{"compound": "MnCo₂B", "space_group": "Pnma", "method": "DFT-PBE", "cell volume V [Å³]": 155.8, "number of atoms in the cell": 16, "volume per atom [Å³]": 9.740}
{"compound": "In16CAs15", "space_group": "I-43m", "method": "r2SCAN+rVV10", "cell volume V [Å³]": 1739, "number of atoms in the cell": 64, "volume per atom [Å³]": 27.17}
{"compound": "V₆MoMn", "space_group": "Cmmm", "method": "DFT-r2SCAN", "cell volume V (16 atoms) [Å³]": 210.2, "volume per atom [Å³]": 13.14}
{"compound": "CsPdF₄", "space_group": "P4/mbm", "method": "DFT-r2SCAN", "cell volume V (12 atoms) [Å³]": 207.7}